{"compound": "Mg1 N1 Sc1 Zr2", "space_group": "P4/mmm, No. 123", "system": "ε_biax = +2.4% in the (001) plane", "method": "r²SCAN", "mean atomic volume [Å3/atom]": 18.9}
{"compound": "As1 Li1 Ru1 Ti1", "space_group": "F4̄3m, No. 216", "method": "PBEsol", "harmonic mean of the directional hole effective masses [m_0]": 0.774, "VRH shear modulus G [GPa]": 72.04, "E_VRH [GPa]": 188.5, "elastic constant C11 [GPa]": 218.9, "elastic constant C12 [GPa]": 136.8}
{"compound": "Cs2 F6 Fe1 Tl1", "space_group": "Fm3̄m, No. 225", "method": "r2SCAN+U", "splitting between the top valence band and the next same-spin band [eV]": 0.45}
{"compound": "Ga1 O6 Sm3", "space_group": "Cmc2₁, No. 36", "method": "r²SCAN", "max. longitudinal piezo coefficient e [C/m²]": 0.25, "maximum d_33 over all directions [pC/N]": 2.6, "largest shear component of the piezoelectric strain tensor [pC/N]": 6.4, "absolute value of the hydrostatic piezoelectric modulus d_h [pC/N]": 0.5, "piezoelectric voltage constant g_33 maximized over crystal orientation [mV m/N]": 20.8, "maximum thickness-mode electromechanical coupling coefficient k_t² [%]": 0.2}
{"compound": "BaMo6Te6", "space_group": "P-6", "method": "HSE06", "calculated electronic band gap [eV]": 0.00}
{"compound": "Zn2MnPd2O8", "space_group": "C2/m", "method": "r²SCAN", "V_zz(Zn) [×10²¹ V/m²]": 2.14, "EFG asymmetry parameter η at the Zn site": 0.35, "magnitude of e²qQ/h at the Zn site [MHz]": 6.32, "highest-frequency Zn NQR line [MHz]": 1.85, "V_zz(Mn) [×10²¹ V/m²]": -2.04, "EFG asymmetry parameter η at the Mn site": 0.11}
{"compound": "strontium bromide (001) on silver aluminum sulfide (101)", "method": "r2SCAN+rVV10", "W_sep [J/m2]": 0.59, "shortest film–substrate distance [angstrom]": 2.38, "interfacial dipole [eV]": -0.71}
{"compound": "As1 Au1 Te1(010) surface", "space_group": "Cm, No. 8", "system": "10.0 Å slab", "method": "r²SCAN", "workfunction [eV]": 4.78}
{"compound": "Cu3MgAl2O6", "space_group": "C2/m", "system": "double counting: following, bands: pbesol, kelvin: 600", "method": "PBEsol+DMFT at 600 K", "share of the density of states projected onto magnetic ions at the poorer gap edge in dynamical mean-field theory (0 if there is no gap or a wide band sets it) [%]": 0.00}
{"compound": "Hf7 O16 Zr1", "space_group": "P1̄, No. 2", "system": "aluminum substitutional on zirconium", "method": "r2SCAN with HSE06 band edges", "spectral width of the emission at T = 300 K (e⁻ capture, initial q = 0) [eV]": 0.68}
{"compound": "Ba1 Si1 Sr1", "space_group": "Pnma, No. 62", "method": "r²SCAN", "highest lattice vibrational frequency [1/cm]": 235, "highest long-wavelength LO phonon frequency ω_LO [1/cm]": 235, "average phonon frequency [1/cm]": 114, "Θ_D from the first moment of the phonon DOS [K]": 218, "largest frequency gap in the phonon band structure [1/cm]": 39, "zero-point energy (ZPE) [meV per atom]": 21.1}
{"compound": "O32 Sr2 Ta15", "space_group": "R3̄, No. 148", "method": "r²SCAN", "r.m.s. velocity on the Fermi surface [10⁵ m/s]": 0.77, "a-axis plasma energy ħω_p [eV]": 0.62, "b-axis plasma frequency [eV]": 0.62, "c-axis plasma frequency [eV]": 0.49}